Simulation summary

compound, space group, case, method, remark, donor ionization energy (+/0) [eV]
zincblende SiC, -, Ag interstitial defect, DD-RSH-CAM, further charges may be stable, 0.04
TlTaS3, Pnma, "F on S's site, site 4c at 0.25 0.25 0.79", r²SCAN with HSE06 band edges, -, 0.00
monoclinic InSe, C2/m, Cl on Se's site, r²SCAN+rVV10 with HSE06 band edges, -, 0.02
CdGaAsS, R3m, Si substituting for Ga, r²SCAN with HSE06 band edges, -, 0.01